La4Rh2In5 [P2/m] by r²SCAN → volume-normalized absorption cross section of a small nanosphere in water (400–700 nm) 19 μm²/μm³, volume-normalized absorption cross section of a small nanosphere in water (700–1350 nm) 5.3 μm²/μm³
RbAgTiF6 [P312] by r²SCAN → mean atomic volume 18.7 Å3/atom